Calculated properties

Within r²SCAN, hexagonal SrVB$_4$ [#191] is found to have a cell volume V of 62.20 Å³, a number of formula units Z of 1 and a volume per atom of 10.37 Å³.
tetragonal ZrHfGa$_6$ [#123] was studied in r²SCAN, where its cell volume V equals 135.6 Å³, its number of formula units Z equals 1 and its volume per atom equals 16.96 Å³.
Pd4Al3Ge [R3] was studied in GGA-PBEsol, where its cell volume V (hexagonal axes) equals 346.3 Å³, its number of atoms in the cell equals 24 and its volume per atom equals 14.43 Å³.
ZrSnGe2 [P21/c] was studied in r²SCAN, where its cell volume V (Z = 16) equals 1344 Å³.
HfVCN [P-6m2] was studied in r²SCAN, where its cell volume V (8 atoms) equals 82.68 Å³ and its volume per atom equals 10.33 Å³.
Within r²SCAN, FeGe2 [I4/mcm] (remark: doubtful) is found to have a cell volume V (Z = 4) of 172.4 Å³.
Within MACE-MPA-0 (machine-learned potential), tetragonal Zr$_2$PdAuCu$_2$In$_2$ [#115] is found to have a cell volume V of 143.7 Å³, a number of atoms in the cell of 8 and a volume per atom of 17.96 Å³.
Within r²SCAN, hexagonal Ti$_{11}$CrGa$_6$ [#189] is found to have a cell volume V (Z = 1) of 287.1 Å³.